Calculated properties

## Pr<sub>14</sub>C<sub>14</sub>Cl<sub>9</sub> in #7
r²SCAN results
mean Bader basin volume (Pr): 21.0 Å³
mean Bader basin volume (C): 15.4 Å³
mean Bader basin volume (Cl): 28.5 Å³

## RbPuBr<sub>3</sub> in #62
r2SCAN+U results
mean Bader basin volume (Rb): 29.0 Å³
mean Bader basin volume (Pu): 25.6 Å³
mean Bader basin volume (Br): 40.5 Å³

## KBBr<sub>3</sub> in #14
r2SCAN+rVV10 results
mean Bader basin volume (K): 21.5 Å³
mean Bader basin volume (B): 5.7 Å³
mean Bader basin volume (Br): 36.4 Å³

## YSeF in #166
r²SCAN results
mean Bader basin volume (Y): 14.0 Å³
mean Bader basin volume (Se): 35.8 Å³
mean Bader basin volume (F): 13.7 Å³

## BaMg2Zn6 in Immm
r²SCAN results
mean Bader basin volume (Ba): 29.7 Å³
mean Bader basin volume (Mg): 7.3 Å³
mean Bader basin volume (Zn): 24.7 Å³

## LaIr<sub>3</sub>Si<sub>2</sub> in #74
r²SCAN results
mean Bader basin volume (La): 19.4 Å³
mean Bader basin volume (Ir): 20.3 Å³
mean Bader basin volume (Si): 9.8 Å³

## NaTmMgCl<sub>6</sub> in #163
r2SCAN+rVV10 results
mean Bader basin volume (Na): 9.4 Å³
mean Bader basin volume (Tm): 13.7 Å³
mean Bader basin volume (Mg): 5.5 Å³
mean Bader basin volume (Cl): 32.1 Å³

## Ba<sub>3</sub>Al<sub>10</sub>TiO<sub>20</sub> in #12
r²SCAN results
mean Bader basin volume (Ba): 23.5 Å³
mean Bader basin volume (Al): 3.5 Å³
mean Bader basin volume (Ti): 6.6 Å³
mean Bader basin volume (O): 15.5 Å³

## Zn<sub>3</sub>B<sub>7</sub>O<sub>13</sub>Cl boracite
r²SCAN results
mean Bader basin volume (Zn): 10.3 Å³
mean Bader basin volume (B): 1.2 Å³
mean Bader basin volume (O): 11.9 Å³
mean Bader basin volume (Cl): 26.9 Å³

## La<sub>6</sub>NiAg in #139
r²SCAN results
mean Bader basin volume (La): 32.6 Å³
mean Bader basin volume (Ni): 28.0 Å³
mean Bader basin volume (Ag): 29.6 Å³

## La<sub>2</sub>Cu<sub>3</sub>Zn<sub>4</sub>Al in #115
r²SCAN results
mean Bader basin volume (La): 22.5 Å³
mean Bader basin volume (Cu): 17.8 Å³
mean Bader basin volume (Zn): 18.5 Å³
mean Bader basin volume (Al): 13.8 Å³

## Ba<sub>2</sub>PbO<sub>3</sub> in #2
r²SCAN results
mean Bader basin volume (Ba): 26.1 Å³
mean Bader basin volume (Pb): 30.1 Å³
mean Bader basin volume (O): 17.4 Å³

## BaAl<sub>4</sub>Te<sub>7</sub> in #7
r2SCAN+rVV10 results
mean Bader basin volume (Ba): 33.0 Å³
mean Bader basin volume (Al): 8.4 Å³
mean Bader basin volume (Te): 48.1 Å³

## Fr2CrI4 in I4/mmm
r2SCAN+U+rVV10 results
mean Bader basin volume (Fr): 45.0 Å³
mean Bader basin volume (Cr): 13.7 Å³
mean Bader basin volume (I): 49.4 Å³

## C<sub>12</sub>H<sub>10</sub>O<sub>2</sub>S<sub>2</sub> in #14
r2SCAN+rVV10 results
mean Bader basin volume (C): 10.1 Å³
mean Bader basin volume (H): 6.1 Å³
mean Bader basin volume (O): 18.5 Å³
mean Bader basin volume (S): 23.1 Å³

## ScTaN2 in R3m
r²SCAN results
mean Bader basin volume (Sc): 8.5 Å³
mean Bader basin volume (Ta): 11.8 Å³
mean Bader basin volume (N): 11.6 Å³

## Hf<sub>2</sub>Co<sub>3</sub>Si in #194
r²SCAN results
mean Bader basin volume (Hf): 13.0 Å³
mean Bader basin volume (Co): 13.5 Å³
mean Bader basin volume (Si): 13.8 Å³

## Ca<sub>2</sub>BeN<sub>2</sub> in #139
r²SCAN results
mean Bader basin volume (Ca): 12.9 Å³
mean Bader basin volume (Be): 2.6 Å³
mean Bader basin volume (N): 22.0 Å³

## NaLi<sub>2</sub>Sc<sub>3</sub>S<sub>6</sub> in #12
r²SCAN results
mean Bader basin volume (Na): 8.3 Å³
mean Bader basin volume (Li): 3.9 Å³
mean Bader basin volume (Sc): 10.0 Å³
mean Bader basin volume (S): 29.8 Å³

## NbRuSi in #62
r²SCAN results
mean Bader basin volume (Nb): 13.7 Å³
mean Bader basin volume (Ru): 17.4 Å³
mean Bader basin volume (Si): 13.1 Å³

## ZnGa7 in Fm-3m
r²SCAN results
mean Bader basin volume (Zn): 15.7 Å³
mean Bader basin volume (Ga): 17.6 Å³

## ZnMnSnO<sub>4</sub> in #74
r2SCAN+U results
mean Bader basin volume (Zn): 11.5 Å³
mean Bader basin volume (Mn): 9.5 Å³
mean Bader basin volume (Sn): 10.0 Å³
mean Bader basin volume (O): 13.4 Å³

## Y<sub>5</sub>S<sub>6</sub> in #12
r²SCAN results
mean Bader basin volume (Y): 14.9 Å³
mean Bader basin volume (S): 29.4 Å³

## Nd<sub>5</sub>O<sub>4</sub>(TeO<sub>3</sub>)<sub>2</sub>Cl<sub>3</sub> in #12
r²SCAN results
mean Bader basin volume (Nd): 17.0 Å³
mean Bader basin volume (Te): 19.3 Å³
mean Bader basin volume (Cl): 32.0 Å³
mean Bader basin volume (O): 14.8 Å³